Formula	Space group	Case	Theory	Result	expt.
NaLiTcO₄	Imma	-	DFT (r2SCAN)	max. atomic moment 0.48 μ_B; saturation magnetisation μ_0M_s 0.14 T; E(lowest non-FM order) − E(FM) 14 meV per magnetic atom	-
rock-salt zirconium nitride	-	-	DFT (r2SCAN)	density of states within about 0.4 eV of the Fermi energy 0.313 states/eV per atom	-
BaAg₄Sb₂	R-3m	-	DFT (r2SCAN)	E_form -0.39 eV per atom	-
TiMo	Pm-3m	-	MACE-MPA-0 (machine-learned potential)	volume per atom 15.9 Å^3/atom	-
GeTiO₄	P-4m2	-	GW (G0W0 from PBE)	calculated band gap 3.10 eV	-
CaPtSi	P2₁/c	-	r2SCAN, from the Fermi surface	directionally averaged Drude plasma energy 2.63 eV	-
Sr₂Fe₅O₁₀	P1	-	DFT (r2SCAN)	theoretical density 5.25 g/cm³; energy relative to competing phases 61 meV/atom; cohesive energy per atom 5.25 eV per atom; DOS at EF 0.04 per eV per atom	-
CaAu₇Si₂	Cmmm	-	DFT (r2SCAN)	compression modulus 121 GPa	-
spinel MnIn₂O₄	-	-	r2SCAN+U	theoretical density 6.25 g/cm³; energy relative to competing phases -6 meV/atom	-
radium oxide	P6₃/mmc	-	DFT (r2SCAN)	theoretical density 8.86 g/cm³; cohesive energy per atom 4.68 eV per atom	-
ZrHgGa	Cmmm	-	DFT (r2SCAN)	magnetic moment per atom 0.00 μB/atom	-
titanium (001) surface	Fm-3m	6.2 Å film	CHGNet 0.3.0 (machine-learned potential)	surface energy 0.79 J/m²	Ti (P63/mmc): mean surface energy 1.7 J/m²